Calculated properties

Crystal; Space group; Functional; Result
ordered TiGe0.5Si0.5; Amm2; r²SCAN; "volume of the conventional unit cell 122.6 Å³; number of atoms in the cell 8"
Ti6NiAs2; P-62m; r²SCAN; "volume of the conventional unit cell (Z = 1) 139.9 Å³; volume per atom 15.54 Å³"
In3Al3As2Sb4; P3m1; r²SCAN; volume of the conventional unit cell (12 atoms) 360.1 Å³
La2AlSi2; Immm; GGA-PBEsol; volume of the conventional unit cell (Z = 2) 226.8 Å³
CrB-type vanadium monoboride; Cmcm; vdW-DF3-opt2; volume of the conventional unit cell (Z = 4) 71.62 Å³
Hf4GeC3; Pm-3m; MS2; "volume of the conventional unit cell (Z = 1) 113.1 Å³; volume per atom 14.14 Å³"
Ti3Ir2CoGa2Al; Amm2; MACE-MPA-0 (machine-learned potential); "volume of the conventional unit cell 264.8 Å³; number of formula units Z 2"
orthorhombic perovskite sodium magnesium hydride; -; r²SCAN; volume of the conventional unit cell (20 atoms) 219.4 Å³
Rh3SeI7; P3m1; r²SCAN+rVV10; "volume of the conventional unit cell 325.9 Å³; number of atoms in the cell 11"
MgCd7O8; P3m1; GGA-PBEsol; "volume of the conventional unit cell 249.8 Å³; number of formula units Z 1"
Fe2P-type dinickel phosphide; -; LAK; volume of the conventional unit cell (9 atoms) 101.2 Å³
SiNH; Pmn21; r²SCAN; "volume of the conventional unit cell (Z = 2) 68.76 Å³; volume per atom 11.46 Å³"
BeB2C2; Pmc21; r²SCAN; "volume of the conventional unit cell 79.20 Å³; number of formula units Z 2; volume per atom 7.920 Å³"
RbCr3O8; C2/m; r²SCAN; volume of the conventional unit cell (24 atoms) 373.9 Å³
cubic sodium chlorate; -; r²SCAN0; "volume of the conventional unit cell (Z = 4) 274.4 Å³; volume per atom 13.72 Å³"
Zn2GeS4; I-42m; r²SCAN; "volume of the conventional unit cell 297.5 Å³; number of formula units Z 2"
BaRh4O8; C2/m; r²SCAN; volume of the conventional unit cell (26 atoms) 301.9 Å³
Cs2ZrCl4Br2; C2/m; HSE; volume of the conventional unit cell (Z = 2) 631.9 Å³
Ba2AuO3; C2/m; r²SCAN+rVV10; "volume of the conventional unit cell 442.6 Å³; number of atoms in the cell 24"
Cs2Ti(TeO3)3; P63/m; r²SCANh; "volume of the conventional unit cell 619.8 Å³; number of formula units Z 2; volume per atom 20.66 Å³"
Mg3ZnO2S2; Pmm2; GGA-PBEsol; "volume of the conventional unit cell 108.3 Å³; number of formula units Z 1"
Na4Cu6Cd2As4S13; I-42m; HSE; "volume of the conventional unit cell 1336 Å³; number of atoms in the cell 58"
LaCoI; P-3m1; r²SCAN+rVV10; volume of the conventional unit cell (6 atoms) 176.6 Å³
Lu2TiNbGe2; P-4m2; PET-OMat-S (machine-learned potential); "volume of the conventional unit cell (6 atoms) 121.4 Å³; volume per atom 20.24 Å³"